Simulation summary

Pd5B2(100) (C2/c)/MoSe2(0001) (P6_3/mmc) interface / r2SCAN+rVV10 / shortest nearest-neighbor distance across the interface 2.50 Å / interfacial dipole 0.21 eV
ZrN(100) (Fm-3m)/MnTe(10-10) (P6_3/mmc) interface / r2SCAN+rVV10 / shortest nearest-neighbor distance across the interface 3.05 Å / interfacial dipole -2.44 eV
P63/mmc Ti(10-10) on P4/mmm Ca3BN3(110) / r2SCAN+rVV10 / shortest nearest-neighbor distance across the interface 1.89 Å / interfacial dipole 2.21 eV
P63/mmc Co(10-10) on R-3m KYS2(10-11) / r2SCAN+rVV10 / shortest nearest-neighbor distance across the interface 2.22 Å / interfacial dipole 2.04 eV